Calculated properties

revPBE+D3 run on spinel ZnMn₂O₄ (remark: in its own antiferromagnetic order) finished: total spin moment = 0.00 μB per formula unit
r2SCAN+rVV10 run on triclinic Na₃Ni₁₁Co₃O₂₈ (P1) finished: total spin moment = 0.00 μB per formula unit